Computed values

- stibnite diantimony trisulfide in Pnma, -0.75% uniaxial strain along [001]: r2SCAN+D3(BJ) directionally averaged hole effective mass (harmonic mean) 0.729 mₑ, strain energy 0.200 meV/atom, longitudinal stress in uniaxial tension (+) or compression (−) -0.299 GPa
- Ir1 Li1 Pb1 Zr1 in F-43m: WC directionally averaged hole effective mass (harmonic mean) 0.620 mₑ
- scheelite-type lutetium vanadate in I4_1/a: mTASK directionally averaged hole effective mass (harmonic mean) 2.476 mₑ
- ScAgSe2 in R-3m: WC directionally averaged hole effective mass (harmonic mean) 0.268 mₑ
- Ca2SnSe3 in P-3m1: r²SCAN directionally averaged hole effective mass (harmonic mean) 0.384 mₑ
- Mg2 S5 Te2 Zn5 in R3m: r²SCAN directionally averaged hole effective mass (harmonic mean) 0.336 mₑ
- K1 O6 Sc1 Ti2 in Imm2: r²SCAN directionally averaged hole effective mass (harmonic mean) 1.028 mₑ
- K2NiF4-type dicalcium germanate: LDA directionally averaged hole effective mass (harmonic mean) 1.229 mₑ
- C10H24Cu2N4O8 in P-1, at 0.5 GPa: HISS (remark: not the ground state; doubtful) directionally averaged hole effective mass (harmonic mean) 2.501 mₑ
- Ge1 I1 O6 Sc1 in P312: r²SCAN directionally averaged hole effective mass (harmonic mean) 0.612 mₑ
- S3 Sb4 Se2 Te1 in P3m1: rev-vdW-DF2 directionally averaged hole effective mass (harmonic mean) 1.246 mₑ
- Al1 Ba2 Ga3 O8 in P1: r²SCAN directionally averaged hole effective mass (harmonic mean) 1.798 mₑ, max. Γ phonon freq. (computed cell) 868.9 1/cm, enthalpy of mixing ΔH_mix from the Ama2 end members BaAl2O4 and BaGa2O4 2.689 meV/atom
- Br2 Cl3 I1 Rb2 S1 in Fmm2: r²SCAN (remark: doubtful) directionally averaged hole effective mass (harmonic mean) 1.046 mₑ
- Al2AsSb in P3m1: WC (remark: doubtful: the gap is so narrow that the bands may be inverted) directionally averaged hole effective mass (harmonic mean) 0.210 mₑ
- Mg1 Se2 Te3 Zn4 in R3m, +1% uniaxial strain along [11-20]: r²SCAN directionally averaged hole effective mass (harmonic mean) 0.304 mₑ, strain energy 0.491 meV/atom, longitudinal stress in uniaxial tension (+) or compression (−) 0.627 GPa